We ran r²SCAN+rVV10 on As2 Mg1 Sr2 in No. 36 (calculated at 300 K) and found that its phonon frequency below which 50% of the heat is carried for a grain size of 100 nm is 56 1/cm and its phonon frequency below which 90% of the heat is carried for a grain size of 100 nm is 121 1/cm.
We ran r²SCAN+rVV10 on Ba3 In2 P4 in No. 58 (calculated at 300 K) and found that its phonon frequency below which 50% of the heat is carried for a grain size of 100 nm is 50 1/cm and its phonon frequency below which 90% of the heat is carried for a grain size of 100 nm is 105 1/cm.
When Ca1 O5 Ti2 in No. 55 (calculated at 300 K) is calculated with r²SCAN, the phonon frequency below which 50% of the heat is carried for a grain size of 100 nm is 91 1/cm and the phonon frequency below which 90% of the heat is carried for a grain size of 100 nm is 340 1/cm.
We ran r²SCAN on LiNbO3-type MgTiO3 in R3c (at 600 K) and found that its phonon frequency below which 50% of the heat is carried for a grain size of 100 nm is 136 1/cm and its phonon frequency below which 90% of the heat is carried for a grain size of 100 nm is 331 1/cm.
We ran r²SCAN+rVV10 on r-BN (calculated at 600 K) and found that its phonon frequency below which 50% of the heat is carried for a grain size of 100 nm is 611 1/cm and its phonon frequency below which 90% of the heat is carried for a grain size of 100 nm is 899 1/cm.
We ran r²SCAN+rVV10 on Tm(OH)2Cl in Pnma (at 300 K) and found that its phonon frequency below which 50% of the heat is carried for a grain size of 100 nm is 78 1/cm.
We ran r²SCAN+U on Ca1 Mn1 O6 Sb1 in No. 163 (calculated at 300 K) and found that its phonon frequency below which 50% of the heat is carried for a grain size of 100 nm is 82 1/cm and its phonon frequency below which 90% of the heat is carried for a grain size of 100 nm is 168 1/cm.
When Ba2 Br2 F1 H1 in No. 115 (calculated at 300 K) is calculated with r²SCAN+rVV10, the phonon frequency below which 50% of the heat is carried for a grain size of 100 nm is 62 1/cm and the phonon frequency below which 90% of the heat is carried for a grain size of 100 nm is 101 1/cm.
We ran r²SCAN on Nb2 O6 Sr1 in No. 12 (calculated at 300 K) and found that its phonon frequency below which 50% of the heat is carried for a grain size of 100 nm is 92 1/cm and its phonon frequency below which 90% of the heat is carried for a grain size of 100 nm is 409 1/cm.
We ran r²SCAN+rVV10 on HIO3 in P212121 (at 300 K) and found that its phonon frequency below which 50% of the heat is carried for a grain size of 100 nm is 52 1/cm.
When Fe1 La1 O6 Te1 in No. 163 (calculated at 300 K) is calculated with r²SCAN+U, the phonon frequency below which 50% of the heat is carried for a grain size of 100 nm is 77 1/cm and the phonon frequency below which 90% of the heat is carried for a grain size of 100 nm is 281 1/cm.
When Ag1 In3 P2 Se2 in No. 115 (calculated at 300 K) is calculated with r²SCAN+rVV10, the phonon frequency below which 50% of the heat is carried for a grain size of 100 nm is 62 1/cm and the phonon frequency below which 90% of the heat is carried for a grain size of 100 nm is 133 1/cm.
We ran r²SCAN on Na2SrMg(PO4)2 in C2/c (at 300 K) and found that its phonon frequency below which 50% of the heat is carried for a grain size of 100 nm is 86 1/cm and its phonon frequency below which 90% of the heat is carried for a grain size of 100 nm is 319 1/cm.
We ran r²SCAN+rVV10 on O1 P3 Sr3 Ta1 in No. 62 (calculated at 600 K) and found that its phonon frequency below which 50% of the heat is carried for a grain size of 100 nm is 48 1/cm and its phonon frequency below which 90% of the heat is carried for a grain size of 100 nm is 92 1/cm.
When Nd2MoO4(SeO3)2 in P-1 (at 300 K) is calculated with r²SCAN, the phonon frequency below which 50% of the heat is carried for a grain size of 100 nm is 53 1/cm and the phonon frequency below which 90% of the heat is carried for a grain size of 100 nm is 166 1/cm.
When InAl3(BO3)4 in R32 (at 600 K) is calculated with r²SCAN, the phonon frequency below which 50% of the heat is carried for a grain size of 100 nm is 154 1/cm and the phonon frequency below which 90% of the heat is carried for a grain size of 100 nm is 426 1/cm.